Computed values

## AlCo$_2$La (R$\bar{3}$m)
r2SCAN+SOC results
m$_{orb}$(Co) for M ∥ c: 0.056 Bohr magnetons
orbital moment per Co atom (M ∥ a): 0.076 Bohr magnetons

## CoScAs (Pnma)
r2SCAN+SOC results
orbital magnetic moment of cobalt with spins along the b axis: 0.054 Bohr magnetons

## VMnRuAl (F-43m)
r2SCAN+SOC results
orbital moment per V atom (M ∥ a): -0.012 Bohr magnetons
orbital moment per Mn atom (M ∥ a): 0.033 Bohr magnetons
orbital moment per Ru atom (M ∥ a): 0.016 Bohr magnetons
orbital moment per Al atom (M ∥ a): 0.002 Bohr magnetons

## Cr$_2$NiS$_4$ (Fd$\bar{3}$m)
r2SCAN+SOC results
orbital moment per Ni atom (M ∥ a): 0.108 Bohr magnetons
orbital moment per Cr atom (M ∥ a): -0.015 Bohr magnetons

## MnGeI4 (C2/m)
r2SCAN+SOC results
orbital magnetic moment of manganese with spins along the b axis: 0.020 Bohr magnetons

## V$_4$AgSe$_8$ (F$\bar{4}$3m)
r2SCAN+SOC results
orbital moment per Ag atom (M ∥ a): 0.004 Bohr magnetons
orbital moment per V atom (M ∥ a): -0.022 Bohr magnetons

## Fe2IrPt (P4/mmm)
r2SCAN+SOC results
m$_{orb}$(Fe) for M ∥ c: 0.079 Bohr magnetons
orbital moment per Fe atom (M ∥ a): 0.066 Bohr magnetons

## La2Mg4FePt (Amm2)
r2SCAN+SOC results
m$_{orb}$(Pt) for M ∥ c: 0.010 Bohr magnetons
orbital moment per Fe atom (M ∥ a): 0.052 Bohr magnetons
orbital moment per Pt atom (M ∥ a): -0.001 Bohr magnetons

## FeZrAs (Pnma)
r2SCAN+SOC results
orbital magnetic moment of iron with spins along the b axis: 0.069 Bohr magnetons

## InCo$_6$La$_{12}$ (Im$\bar{3}$)
r2SCAN+SOC results
m$_{orb}$(Co) for M ∥ c: 0.041 Bohr magnetons
orbital moment per La atom (M ∥ a): -0.003 Bohr magnetons
orbital moment per Co atom (M ∥ a): 0.041 Bohr magnetons

## CuVSb (P4/nmm)
r2SCAN+SOC results
m$_{orb}$(V) for M ∥ c: -0.023 Bohr magnetons
orbital moment per V atom (M ∥ a): -0.016 Bohr magnetons

## CoY$_2$Ca (P4/mmm)
r2SCAN+SOC results
m$_{orb}$(Co) for M ∥ c: 0.055 Bohr magnetons
orbital moment per Co atom (M ∥ a): 0.055 Bohr magnetons

## AgPtPd$_{14}$ (Amm2)
r2SCAN+SOC results
m$_{orb}$(Pt) for M ∥ c: 0.187 Bohr magnetons

## BaRhIrCu (R3m)
r2SCAN+SOC results
m$_{orb}$(Cu) for M ∥ c: -0.004 Bohr magnetons
orbital moment per Rh atom (M ∥ a): 0.044 Bohr magnetons
orbital moment per Cu atom (M ∥ a): -0.002 Bohr magnetons

## TaCrGaC (P-3m1)
r2SCAN+SOC results
orbital moment per Cr atom (M ∥ a): -0.022 Bohr magnetons

## VMgSrF$_6$ (P$\bar{3}$1c)
r2SCAN+SOC results
m$_{orb}$(V) for M ∥ c: -0.027 Bohr magnetons
orbital magnetic moment of vanadium with spins along [1 $\bar{1}$ 0]: -0.025 Bohr magnetons

## CrMnTl$_2$S$_4$ (Fddd)
r2SCAN+SOC results
m$_{orb}$(Cr) for M ∥ c: -0.016 Bohr magnetons

## ThCr2Si2-type Ni$_2$KSe$_2$ (I4/mmm)
r2SCAN+SOC results
m$_{orb}$(Ni) for M ∥ c: 0.088 Bohr magnetons
m$_{orb}$(Se) for M ∥ c: -0.003 Bohr magnetons
orbital moment per Ni atom (M ∥ a): 0.052 Bohr magnetons

## CrCuF$_6$ (P$\bar{1}$)
r2SCAN+SOC results
m$_L$(Cu) with the spin axis along [1 −0.20 −0.96]: 0.031 Bohr magnetons
m$_L$(Cr) with the spin axis along [1 −0.20 −0.96]: -0.024 Bohr magnetons
m$_L$(Cu) with the spin axis along [1 0.64 0.71]: 0.069 Bohr magnetons
m$_L$(Cr) with the spin axis along [1 0.64 0.71]: -0.034 Bohr magnetons

## WMoFeB2 (Imm2)
r2SCAN+SOC results
orbital moment per W atom (M ∥ a): -0.007 Bohr magnetons
orbital moment per Mo atom (M ∥ a): -0.005 Bohr magnetons
orbital moment per Fe atom (M ∥ a): 0.105 Bohr magnetons

## TaMn2B4 (Immm)
r2SCAN+SOC results
orbital magnetic moment of manganese with spins along the b axis: 0.045 Bohr magnetons

## half-Heusler IrMnSb (F$\bar{4}$3m)
r2SCAN+SOC results
orbital moment per Mn atom (M ∥ a): 0.044 Bohr magnetons
orbital moment per Ir atom (M ∥ a): 0.082 Bohr magnetons

## SrCo(PO4)2 (C2/m)
r2SCAN+SOC results
orbital magnetic moment of cobalt with spins along [1 0 $\bar{3}$]: 0.037 Bohr magnetons
orbital magnetic moment of cobalt with spins along the b axis: 0.007 Bohr magnetons

## Al$_2$AgIr$_2$CrTi$_2$ (P$\bar{4}$m2)
r2SCAN+SOC results
m$_{orb}$(Ag) for M ∥ c: 0.002 Bohr magnetons